Calculated properties

At the r2SCAN+rVV10 level, NpIn3Sc2Se6 (No. 12) shows a sizes of spin moments (with spin-orbit coupling, Np) of 3.52 μB. According to r2SCAN+U, Li4CoPtO6 (C2) has a sizes of spin moments (with spin-orbit coupling, Co) of 1.11 μB and a net spin moment (with spin-orbit coupling) of 1.00 μB per formula unit. At the r2SCAN+rVV10 level, TaV3Se8 (P-6m2) shows a sizes of spin moments (with spin-orbit coupling, Ta) of 0.30 μB, a sizes of spin moments (with spin-orbit coupling, V) of 1.08 μB and a net spin moment (with spin-orbit coupling) of 1.64 μB per formula unit. At the r2SCAN meta-GGA level, AmPt6B2 (P6/mmm) shows a sizes of spin moments (with spin-orbit coupling, Am) of 5.94 μB. At the r2SCAN meta-GGA level, CuSb3P6O24 (No. 146) shows a sizes of spin moments (with spin-orbit coupling, Cu) of 1.15 μB and a net spin moment (with spin-orbit coupling) of 2.00 μB per formula unit. At the r2SCAN meta-GGA level, Pt2EuAs2 (No. 129) shows a sizes of spin moments (with spin-orbit coupling, Eu) of 6.73 μB. At the r2SCAN meta-GGA level, Am4YN5 (No. 87) shows a sizes of spin moments (with spin-orbit coupling, Am) of 5.33 μB, a sizes of spin moments (with spin-orbit coupling, N) of 0.27 μB and a net spin moment (with spin-orbit coupling) of 23.33 μB per formula unit. According to r2SCAN meta-GGA, GdKFr2F6 (No. 2) has a sizes of spin moments (with spin-orbit coupling, Gd) of 6.80 μB and a net spin moment (with spin-orbit coupling) of 6.97 μB per formula unit. At the r2SCAN meta-GGA level, LaFePdSb2 (P21/m) shows a sizes of spin moments (with spin-orbit coupling, Fe) of 2.46 μB. At the r2SCAN meta-GGA level, Hf5TiRu4 (P4/mmm) shows a sizes of spin moments (with spin-orbit coupling, Ti) of 1.17 μB. According to r2SCAN meta-GGA, ZnAu5Mn (No. 123) has a sizes of spin moments (with spin-orbit coupling, Mn) of 4.39 μB. At the r2SCAN meta-GGA level, Co4HfSc3 (No. 47) shows a sizes of spin moments (with spin-orbit coupling, Sc) of 0.35 μB, a sizes of spin moments (with spin-orbit coupling, Hf) of 0.29 μB, a sizes of spin moments (with spin-orbit coupling, Co) of 1.17 μB and a net spin moment (with spin-orbit coupling) of 1.55 μB per formula unit. According to r2SCAN+U, RuPtCoO6 (No. 163) has a sizes of spin moments (with spin-orbit coupling, Co) of 2.51 μB, a sizes of spin moments (with spin-orbit coupling, Ru) of 1.35 μB, a sizes of spin moments (with spin-orbit coupling, O) of 0.15 μB and a net spin moment (with spin-orbit coupling) of 0.31 μB per formula unit. At the r2SCAN meta-GGA level, Bi3Ti2Zr3 (No. 193) shows a sizes of spin moments (with spin-orbit coupling, Zr) of 0.23 μB and a net spin moment (with spin-orbit coupling) of 1.17 μB per formula unit. At the r2SCAN+rVV10 level, MnTe2 (R-3m) shows a sizes of spin moments (with spin-orbit coupling, Mn) of 3.74 μB and a sizes of spin moments (with spin-orbit coupling, Te) of 0.18 μB. At the r2SCAN meta-GGA level, AuPtTi2 (No. 123) shows a sizes of spin moments (with spin-orbit coupling, Ti) of 0.71 μB.